Task: estimate the r2SCAN+rVV10 with HSE06 band edges result for a tetragonal CuGaTe$_2$(110)/hexagonal WSe$_2$(0001) heterostructure.
Answer: E$_v$(CuGaTe$_2$) - E$_v$(WSe$_2$) 0.0987 eV and E$_c$(CuGaTe$_2$) - E$_c$(WSe$_2$) -0.117 eV

Task: estimate the r2SCAN result for La$_3$PdN (space group Pnma).
Answer: ρλ product along the least favorable axis 28.1 ×10⁻¹⁶ Ω m²

Task: estimate the PBEsol result for Cd$_2$Zn$_3$Se$_5$ (space group I-4m2) (remark: doubtful).
Answer: static relative permittivity 10.9

Task: estimate the rVV10 result for a sheet of VTeSe4 (space group P-1) (1 layer).
Answer: cleaving energy 0.44 J/m²

Task: estimate the r2SCAN result for La$_4$Ag$_2$N (space group P2$_1$/m).
Answer: principal component of the electric field gradient at the nitrogen site 0.92 ×10²¹ V/m², EFG asymmetry parameter η at the N site 0.92, modulus of the nitrogen nuclear quadrupole coupling e²Qq/h 0.454 MHz and frequency of the uppermost N NQR line 0.445 MHz

Q: What does optB88-vdW give for MgZnO$_2$ (space group P4/mmm)?
A: The atomic volume is 9.8 Å^3/atom.

Task: estimate the r2SCAN result for the FePt$_5$ (131) surface (space group Cmmm) (outermost layer FePt$_5$, subsurface FePt$_5$).
Answer: surface formation energy 1.76 J/m²

Task: estimate the r2SCAN+U result for MnNbF$_6$ (space group P-1).
Answer: 24 component of the elastic stiffness tensor in Voigt notation 14.2 GPa, 25 component of the elastic stiffness tensor in Voigt notation -1.3 GPa, 26 component of the elastic stiffness tensor in Voigt notation 2.3 GPa, 34 component of the elastic stiffness tensor in Voigt notation 0.8 GPa, 35 component of the elastic stiffness tensor in Voigt notation -3.6 GPa and 36 component of the elastic stiffness tensor in Voigt notation 1.1 GPa

Task: estimate the HSE06 result for Si$_2$Se (space group Cmcm).
Answer: hole effective mass along the heaviest direction 2.3 m_e, hole DOS mass m$_{dh}$ 0.54 m_e and effective density of states at the valence band edge at 300 K 9.9e+18 cm⁻³

Q: What does r2SCAN+rVV10 give for BaCaMgBi$_2$ (space group Cmc2$_1$)?
A: The bulk modulus B is 34 GPa.

Task: estimate the r2SCAN result for the (100) surface of Hf (space group Im-3m) (ending in Hf over Hf).
Answer: workfunction 3.23 eV
In the lab, Hf (Im-3m) shows a work function of 3.53 eV (above the allotropic transition point).

Q: What does r2SCAN give for Ca$_2$GaRhO$_5$ (space group Cmc2$_1$) (remark: without LO-TO splitting)?
A: The highest Γ-point phonon frequency is 697 cm^-1.